{"compound": "NbBe12", "space_group": "I4/mmm", "method": "r2SCAN meta-GGA", "imaginary dielectric function ε2 (interband only) at 3 eV": 14, "imaginary dielectric function ε2 (interband only) at 5 eV": 12}
{"compound": "CaMg4Zn", "space_group": "Pmma", "method": "r2SCAN meta-GGA", "imaginary dielectric function ε2 (interband only) at 3 eV": 4.8, "imaginary dielectric function ε2 (interband only) at 5 eV": 2.1}